With HSE06, we obtain for VWO4 in Pbcn, orthorhombic a theoretical E_g (direct) of 1.34 eV, a density ρ of 7.75 g cm⁻³ and an energy relative to competing phases of 86 meV per atom.